Computed values

1. Rb2Pd(NO2)2Cl2 [Cmce], valence-band holes: r2SCAN + SOC absolute Seebeck coefficient S(T = 900 K) at doping level N = 1e+18 cm⁻³ 771 μV/K, absolute Seebeck coefficient S(T = 900 K) at doping level N = 1e+19 cm⁻³ 572 μV/K, absolute Seebeck coefficient S(T = 900 K) at doping level N = 1e+20 cm⁻³ 373 μV/K, absolute Seebeck coefficient S(T = 900 K) at doping level N = 1e+21 cm⁻³ 162 μV/K
2. GeF2 [Pnma], electrons: r2SCAN + SOC absolute Seebeck coefficient S(T = 900 K) at doping level N = 1e+18 cm⁻³ -700 μV/K, absolute Seebeck coefficient S(T = 900 K) at doping level N = 1e+19 cm⁻³ -501 μV/K, absolute Seebeck coefficient S(T = 900 K) at doping level N = 1e+20 cm⁻³ -305 μV/K, absolute Seebeck coefficient S(T = 900 K) at doping level N = 1e+21 cm⁻³ -128 μV/K
3. Ca5SnTe6 [C2/m], valence-band holes: r2SCAN + SOC absolute Seebeck coefficient S(T = 900 K) at doping level N = 1e+18 cm⁻³ 754 μV/K, absolute Seebeck coefficient S(T = 900 K) at doping level N = 1e+19 cm⁻³ 556 μV/K, absolute Seebeck coefficient S(T = 900 K) at doping level N = 1e+20 cm⁻³ 357 μV/K, absolute Seebeck coefficient S(T = 900 K) at doping level N = 1e+21 cm⁻³ 158 μV/K
4. rock-salt DySb, free carriers (electrons): r2SCAN + SOC (remark: The undoped crystal's own electrons and holes change the coefficient by 10 μV/K or more up to 10²⁰ per cm³ at 300 K, up to 10²¹ at 600 K and up to 10²¹ at 900 K, and the second set's often at heavier doping and lower temperature too. Those values hang on the overlap, and on giving electrons and holes the same relaxation time. r2SCAN can close a real gap. In the DFT code and without spin-orbit coupling, HSE06 gives these bands no gap) absolute Seebeck coefficient S(T = 900 K) at doping level N = 1e+18 cm⁻³ -18 μV/K, absolute Seebeck coefficient S(T = 900 K) at doping level N = 1e+19 cm⁻³ -18 μV/K, absolute Seebeck coefficient S(T = 900 K) at doping level N = 1e+20 cm⁻³ -20 μV/K, absolute Seebeck coefficient S(T = 900 K) at doping level N = 1e+21 cm⁻³ -28 μV/K
5. CdZr4(PO4)6 [R-3], valence-band holes: HSE06 + SOC absolute Seebeck coefficient S(T = 900 K) at doping level N = 1e+18 cm⁻³ 765 μV/K, absolute Seebeck coefficient S(T = 900 K) at doping level N = 1e+19 cm⁻³ 567 μV/K, absolute Seebeck coefficient S(T = 900 K) at doping level N = 1e+20 cm⁻³ 369 μV/K, absolute Seebeck coefficient S(T = 900 K) at doping level N = 1e+21 cm⁻³ 176 μV/K
6. CsPbBr3 [P4/mbm], holes: HSE06 + SOC absolute Seebeck coefficient S(T = 900 K) at doping level N = 1e+18 cm⁻³ 443 μV/K, absolute Seebeck coefficient S(T = 900 K) at doping level N = 1e+19 cm⁻³ 252 μV/K, absolute Seebeck coefficient S(T = 900 K) at doping level N = 1e+20 cm⁻³ 107 μV/K
7. Li5ReN4 [Pmmn], holes: HSE06 + SOC absolute Seebeck coefficient S(T = 900 K) at doping level N = 1e+18 cm⁻³ 819 μV/K, absolute Seebeck coefficient S(T = 900 K) at doping level N = 1e+19 cm⁻³ 621 μV/K, absolute Seebeck coefficient S(T = 900 K) at doping level N = 1e+20 cm⁻³ 423 μV/K, absolute Seebeck coefficient S(T = 900 K) at doping level N = 1e+21 cm⁻³ 227 μV/K
8. TbRuAsO [P4/nmm], free carriers (electrons): DFT-HSE06 absolute Seebeck coefficient S(T = 900 K) at doping level N = 1e+18 cm⁻³ 4 μV/K, absolute Seebeck coefficient S(T = 900 K) at doping level N = 1e+19 cm⁻³ 4 μV/K, absolute Seebeck coefficient S(T = 900 K) at doping level N = 1e+20 cm⁻³ 4 μV/K, absolute Seebeck coefficient S(T = 900 K) at doping level N = 1e+21 cm⁻³ 7 μV/K
9. Pb2PdCl6 [P2_1/c], free carriers (electrons): HSE06 + SOC (remark: The electrons are so heavy that they may hop rather than move in bands, which the calculation assumes) absolute Seebeck coefficient S(T = 900 K) at doping level N = 1e+18 cm⁻³ -773 μV/K, absolute Seebeck coefficient S(T = 900 K) at doping level N = 1e+19 cm⁻³ -575 μV/K, absolute Seebeck coefficient S(T = 900 K) at doping level N = 1e+20 cm⁻³ -376 μV/K, absolute Seebeck coefficient S(T = 900 K) at doping level N = 1e+21 cm⁻³ -169 μV/K
10. ScRhTe [F-43m], free carriers (electrons): r2SCAN + SOC (remark: The undoped crystal's own electrons and holes change the coefficient by 10 μV/K or more up to 10¹⁹ per cm³ at 900 K, and the second set's often at heavier doping and lower temperature too. Those values hang on the gap, and on giving electrons and holes the same relaxation time. r2SCAN usually makes a gap too narrow. HSE06 gives these bands a gap of 0.91 eV) absolute Seebeck coefficient S(T = 900 K) at doping level N = 1e+18 cm⁻³ -86 μV/K, absolute Seebeck coefficient S(T = 900 K) at doping level N = 1e+19 cm⁻³ -510 μV/K, absolute Seebeck coefficient S(T = 900 K) at doping level N = 1e+20 cm⁻³ -356 μV/K, absolute Seebeck coefficient S(T = 900 K) at doping level N = 1e+21 cm⁻³ -174 μV/K
11. LiMnO4·3H2O [P6_3mc], free carriers (electrons): r2SCAN + SOC (remark: The electrons are so heavy that they may hop rather than move in bands, which the calculation assumes) absolute Seebeck coefficient S(T = 900 K) at doping level N = 1e+18 cm⁻³ -902 μV/K, absolute Seebeck coefficient S(T = 900 K) at doping level N = 1e+19 cm⁻³ -704 μV/K, absolute Seebeck coefficient S(T = 900 K) at doping level N = 1e+20 cm⁻³ -505 μV/K, absolute Seebeck coefficient S(T = 900 K) at doping level N = 1e+21 cm⁻³ -305 μV/K
12. GaAlSb2 [R3m], valence-band holes: HSE06 + SOC absolute Seebeck coefficient S(T = 900 K) at doping level N = 1e+18 cm⁻³ 528 μV/K, absolute Seebeck coefficient S(T = 900 K) at doping level N = 1e+19 cm⁻³ 373 μV/K, absolute Seebeck coefficient S(T = 900 K) at doping level N = 1e+20 cm⁻³ 192 μV/K, absolute Seebeck coefficient S(T = 900 K) at doping level N = 1e+21 cm⁻³ 74 μV/K
13. Pb2ZrTiO6 [Cm], valence-band holes: r2SCAN + SOC absolute Seebeck coefficient S(T = 900 K) at doping level N = 1e+18 cm⁻³ 663 μV/K, absolute Seebeck coefficient S(T = 900 K) at doping level N = 1e+19 cm⁻³ 466 μV/K, absolute Seebeck coefficient S(T = 900 K) at doping level N = 1e+20 cm⁻³ 282 μV/K, absolute Seebeck coefficient S(T = 900 K) at doping level N = 1e+21 cm⁻³ 145 μV/K
14. LiTaO3 [Pnma], valence-band holes: r2SCAN + SOC absolute Seebeck coefficient S(T = 900 K) at doping level N = 1e+18 cm⁻³ 835 μV/K, absolute Seebeck coefficient S(T = 900 K) at doping level N = 1e+19 cm⁻³ 637 μV/K, absolute Seebeck coefficient S(T = 900 K) at doping level N = 1e+20 cm⁻³ 439 μV/K, absolute Seebeck coefficient S(T = 900 K) at doping level N = 1e+21 cm⁻³ 243 μV/K
15. GeP2S6 [R3], valence-band holes: HSE06 + SOC absolute Seebeck coefficient S(T = 900 K) at doping level N = 1e+18 cm⁻³ 823 μV/K, absolute Seebeck coefficient S(T = 900 K) at doping level N = 1e+19 cm⁻³ 624 μV/K, absolute Seebeck coefficient S(T = 900 K) at doping level N = 1e+20 cm⁻³ 426 μV/K, absolute Seebeck coefficient S(T = 900 K) at doping level N = 1e+21 cm⁻³ 226 μV/K
16. CsAuF6 [R-3], valence-band holes: HSE06 + SOC (remark: The holes are so heavy that they may hop rather than move in bands, which the calculation assumes) absolute Seebeck coefficient S(T = 900 K) at doping level N = 1e+18 cm⁻³ 832 μV/K, absolute Seebeck coefficient S(T = 900 K) at doping level N = 1e+19 cm⁻³ 634 μV/K, absolute Seebeck coefficient S(T = 900 K) at doping level N = 1e+20 cm⁻³ 435 μV/K, absolute Seebeck coefficient S(T = 900 K) at doping level N = 1e+21 cm⁻³ 234 μV/K
17. V2O5 [C2/m], free carriers (electrons): HSE06 + SOC absolute Seebeck coefficient S(T = 900 K) at doping level N = 1e+18 cm⁻³ -775 μV/K, absolute Seebeck coefficient S(T = 900 K) at doping level N = 1e+19 cm⁻³ -577 μV/K, absolute Seebeck coefficient S(T = 900 K) at doping level N = 1e+20 cm⁻³ -379 μV/K, absolute Seebeck coefficient S(T = 900 K) at doping level N = 1e+21 cm⁻³ -185 μV/K
18. C4H5AgN4S2 [P-1], electrons: HSE06 + SOC absolute Seebeck coefficient S(T = 900 K) at doping level N = 1e+18 cm⁻³ -734 μV/K, absolute Seebeck coefficient S(T = 900 K) at doping level N = 1e+19 cm⁻³ -536 μV/K, absolute Seebeck coefficient S(T = 900 K) at doping level N = 1e+20 cm⁻³ -337 μV/K, absolute Seebeck coefficient S(T = 900 K) at doping level N = 1e+21 cm⁻³ -130 μV/K
19. CaAs2O6 [P-31m], valence-band holes: r2SCAN + SOC (remark: The holes are so heavy that they may hop rather than move in bands, which the calculation assumes) absolute Seebeck coefficient S(T = 900 K) at doping level N = 1e+18 cm⁻³ 920 μV/K, absolute Seebeck coefficient S(T = 900 K) at doping level N = 1e+19 cm⁻³ 722 μV/K, absolute Seebeck coefficient S(T = 900 K) at doping level N = 1e+20 cm⁻³ 524 μV/K, absolute Seebeck coefficient S(T = 900 K) at doping level N = 1e+21 cm⁻³ 326 μV/K
20. baddeleyite-type TiO2 [P2_1/c], free carriers (electrons): r2SCAN + SOC absolute Seebeck coefficient S(T = 900 K) at doping level N = 1e+18 cm⁻³ -866 μV/K, absolute Seebeck coefficient S(T = 900 K) at doping level N = 1e+19 cm⁻³ -668 μV/K, absolute Seebeck coefficient S(T = 900 K) at doping level N = 1e+20 cm⁻³ -470 μV/K, absolute Seebeck coefficient S(T = 900 K) at doping level N = 1e+21 cm⁻³ -271 μV/K
21. hexagonal Dy(OH)3 [P6_3/m], free carriers (electrons): r2SCAN + SOC absolute Seebeck coefficient S(T = 900 K) at doping level N = 1e+18 cm⁻³ -568 μV/K, absolute Seebeck coefficient S(T = 900 K) at doping level N = 1e+19 cm⁻³ -370 μV/K, absolute Seebeck coefficient S(T = 900 K) at doping level N = 1e+20 cm⁻³ -184 μV/K, absolute Seebeck coefficient S(T = 900 K) at doping level N = 1e+21 cm⁻³ -54 μV/K
22. half-Heusler MgCuBi [F-43m], valence-band holes: r2SCAN + SOC (remark: The undoped crystal's own electrons and holes change the coefficient by 10 μV/K or more up to 10²¹ per cm³ at 300 K, up to 10²¹ at 600 K and up to 10²¹ at 900 K, and the second set's often at heavier doping and lower temperature too. Those values, of which some even have their sign reversed, hang on the overlap, and on giving electrons and holes the same relaxation time. r2SCAN can close a real gap. HSE06 gives these bands no gap) absolute Seebeck coefficient S(T = 900 K) at doping level N = 1e+18 cm⁻³ -10 μV/K, absolute Seebeck coefficient S(T = 900 K) at doping level N = 1e+19 cm⁻³ -10 μV/K, absolute Seebeck coefficient S(T = 900 K) at doping level N = 1e+20 cm⁻³ -9 μV/K, absolute Seebeck coefficient S(T = 900 K) at doping level N = 1e+21 cm⁻³ -1 μV/K
23. AgBO2 [Cc], free carriers (electrons): r2SCAN + SOC absolute Seebeck coefficient S(T = 900 K) at doping level N = 1e+18 cm⁻³ -621 μV/K, absolute Seebeck coefficient S(T = 900 K) at doping level N = 1e+19 cm⁻³ -423 μV/K, absolute Seebeck coefficient S(T = 900 K) at doping level N = 1e+20 cm⁻³ -231 μV/K, absolute Seebeck coefficient S(T = 900 K) at doping level N = 1e+21 cm⁻³ -78 μV/K
24. jeremejevite (Al6(BO3)5F3), valence-band holes: r2SCAN + SOC (remark: The holes are so heavy that they may hop rather than move in bands, which the calculation assumes) absolute Seebeck coefficient S(T = 900 K) at doping level N = 1e+18 cm⁻³ 853 μV/K, absolute Seebeck coefficient S(T = 900 K) at doping level N = 1e+19 cm⁻³ 654 μV/K, absolute Seebeck coefficient S(T = 900 K) at doping level N = 1e+20 cm⁻³ 456 μV/K, absolute Seebeck coefficient S(T = 900 K) at doping level N = 1e+21 cm⁻³ 257 μV/K
25. Ca2ZrSnO6 [R3], valence-band holes: HSE06 + SOC (remark: The holes are so heavy that they may hop rather than move in bands, which the calculation assumes) absolute Seebeck coefficient S(T = 900 K) at doping level N = 1e+18 cm⁻³ 926 μV/K, absolute Seebeck coefficient S(T = 900 K) at doping level N = 1e+19 cm⁻³ 727 μV/K, absolute Seebeck coefficient S(T = 900 K) at doping level N = 1e+20 cm⁻³ 529 μV/K, absolute Seebeck coefficient S(T = 900 K) at doping level N = 1e+21 cm⁻³ 332 μV/K
26. Sr2SnSe3 [Immm], valence-band holes: r2SCAN + SOC absolute Seebeck coefficient S(T = 900 K) at doping level N = 1e+18 cm⁻³ 701 μV/K, absolute Seebeck coefficient S(T = 900 K) at doping level N = 1e+19 cm⁻³ 504 μV/K, absolute Seebeck coefficient S(T = 900 K) at doping level N = 1e+20 cm⁻³ 305 μV/K, absolute Seebeck coefficient S(T = 900 K) at doping level N = 1e+21 cm⁻³ 97 μV/K
27. C10H14CuIS2 [C2/m], valence-band holes: r2SCAN + SOC (remark: The holes are so heavy that they may hop rather than move in bands, which the calculation assumes) absolute Seebeck coefficient S(T = 900 K) at doping level N = 1e+18 cm⁻³ 757 μV/K, absolute Seebeck coefficient S(T = 900 K) at doping level N = 1e+19 cm⁻³ 559 μV/K, absolute Seebeck coefficient S(T = 900 K) at doping level N = 1e+20 cm⁻³ 360 μV/K, absolute Seebeck coefficient S(T = 900 K) at doping level N = 1e+21 cm⁻³ 160 μV/K
28. SrAg2V4O12 [P4/nbm], valence-band holes: HSE06 + SOC (remark: The holes are so heavy that they may hop rather than move in bands, which the calculation assumes) absolute Seebeck coefficient S(T = 900 K) at doping level N = 1e+18 cm⁻³ 803 μV/K, absolute Seebeck coefficient S(T = 900 K) at doping level N = 1e+19 cm⁻³ 605 μV/K, absolute Seebeck coefficient S(T = 900 K) at doping level N = 1e+20 cm⁻³ 406 μV/K, absolute Seebeck coefficient S(T = 900 K) at doping level N = 1e+21 cm⁻³ 205 μV/K
29. BaAu2SnS4 [C222_1], free carriers (electrons): r2SCAN + SOC (remark: The undoped crystal's own electrons and holes change the coefficient by 10 μV/K or more up to 10¹⁸ per cm³ at 900 K, and the second set's often at heavier doping and lower temperature too. Those values hang on the gap, and on giving electrons and holes the same relaxation time. r2SCAN usually makes a gap too narrow. HSE06 gives these bands a gap of 1.40 eV) absolute Seebeck coefficient S(T = 900 K) at doping level N = 1e+18 cm⁻³ -515 μV/K, absolute Seebeck coefficient S(T = 900 K) at doping level N = 1e+19 cm⁻³ -341 μV/K, absolute Seebeck coefficient S(T = 900 K) at doping level N = 1e+20 cm⁻³ -166 μV/K, absolute Seebeck coefficient S(T = 900 K) at doping level N = 1e+21 cm⁻³ -58 μV/K
30. ZnSnTeO6 [P321], holes: HSE06 + SOC absolute Seebeck coefficient S(T = 900 K) at doping level N = 1e+18 cm⁻³ 859 μV/K, absolute Seebeck coefficient S(T = 900 K) at doping level N = 1e+19 cm⁻³ 661 μV/K, absolute Seebeck coefficient S(T = 900 K) at doping level N = 1e+20 cm⁻³ 463 μV/K, absolute Seebeck coefficient S(T = 900 K) at doping level N = 1e+21 cm⁻³ 266 μV/K
31. Ba2YScS5 [Cmc2_1], free carriers (electrons): r2SCAN + SOC absolute Seebeck coefficient S(T = 900 K) at doping level N = 1e+18 cm⁻³ -589 μV/K, absolute Seebeck coefficient S(T = 900 K) at doping level N = 1e+19 cm⁻³ -392 μV/K, absolute Seebeck coefficient S(T = 900 K) at doping level N = 1e+20 cm⁻³ -207 μV/K, absolute Seebeck coefficient S(T = 900 K) at doping level N = 1e+21 cm⁻³ -79 μV/K
32. X1-Lu2SiO5, free carriers (electrons): HSE06 + SOC absolute Seebeck coefficient S(T = 900 K) at doping level N = 1e+18 cm⁻³ -536 μV/K, absolute Seebeck coefficient S(T = 900 K) at doping level N = 1e+19 cm⁻³ -339 μV/K, absolute Seebeck coefficient S(T = 900 K) at doping level N = 1e+20 cm⁻³ -156 μV/K